Ti4CoCu3 (I4mm, No. 107), (001) biaxial strain, ε = +1.6%
functional: DFT-r2SCAN
lattice strain Δd/d0 of the (001) planes: -2.026 %

Y7Ni3 (P63mc, No. 186)
functional: DFT-r2SCAN
volume: 25.4 A^3/atom

Ba2OHI, (100) surface slab, ~12 Å thick, indexed on the ordered crystal's axes, outermost Ba replaced by Pb
functional: WC
calculated minimum direct band gap: 2.457 eV

Rb3Ce2AcS6 (C2/m, No. 12)
functional: r2SCAN+rVV10
electron effective mass along a direction 2° from [101]: 5.3 mₑ
electron effective mass along a direction 3° from [10−1]: 6.0 mₑ
electron effective mass along b: 6.0 mₑ

ZnCoTi(PO4)3 (R3c, No. 161)
functional: r2SCAN+U
phosphorus electric field gradient (Vzz): 1.84 ×10²¹ V/m²
P quadrupolar asymmetry parameter ηQ: 0.64

NbV5Ga2 (Pbam, No. 55)
functional: DFT-r2SCAN
Nb 4d PDOS at EF (states/eV/Nb atom): 0.37
V 3d PDOS at EF (states/eV/V atom): 1.03
Ga 4s PDOS at EF (states/eV/Ga atom): 0.008
Ga 4p PDOS at EF (states/eV/Ga atom): 0.12

ordered In0.6Al0.4Sb0.6As0.4 (R3m, No. 160)
functional: DFT-HSE06
formation energy: -0.28 eV atom⁻¹

Y3PtAu2 (P4/mmm)
functional: DFT-r2SCAN
elastic tensor component C11: 150 GPa
elastic tensor component C12: 79.0 GPa
elastic tensor component C13: 80.1 GPa
elastic tensor component C33: 142 GPa
elastic tensor component C44: 33.9 GPa
elastic tensor component C66: 34.6 GPa

YScPt4Al2 (P-6m2, No. 187)
functional: DFT-r2SCAN
modulus of elasticity in shear: 51.9 GPa
Young's modulus of elasticity: 139 GPa
Poisson ratio: 0.34
mass per unit volume: 11.3 g/cm^3
bulk modulus −V(∂P/∂V): 147 GPa
Ranganathan–Ostoja-Starzewski anisotropy index: 0.07

Pr3NbO4Cl6 (11-20) (P63/m, No. 176), terminated by Cl (out of OCl) over Cl, Cl, Cl (out of PrCl), Pr (out of PrCl), Pr, O (out of OCl) and OCl, from the bulk band edges
functional: DFT-r2SCAN
remark: 4f levels left out
surface electron affinity: 5.15 eV

V5IrSi2 (P-4m2, No. 115)
functional: HISS+SOC
electronic density of states near the Fermi level (within about 0.2 eV): 0.467 states/eV per atom

MgTa4Pt5 (P4/mmm, No. 123)
functional: DFT-r2SCAN
Bader partial charge averaged over Mg sites: 1.60 e
Bader partial charge averaged over Ta sites: 1.20 e
Bader partial charge averaged over Pt sites: -1.28 e

HgPb3Se2Te2 (Cmmm, No. 65), (010) biaxial strain, ε = -1.2%
functional: vdW-DF2
remark: doubtful
E_strain: 3.180 meV atom⁻¹

La6RuIr (R-3, No. 148)
functional: DFT-r2SCAN
colour parameter L*: 78
a* value: 2
CIELAB b*: 4
CIELAB chroma C*: 4

Sr4CaO5 (I4/m), (001) surface, ending in Sr4CaO5 over Sr4CaO5, from the bulk band edges
functional: DFT-r2SCAN
surface ionization potential (IP): 4.02 eV

MnPdTeO6 (P-31c)
functional: DFT-HSE06
calculated bandgap: 2.45 eV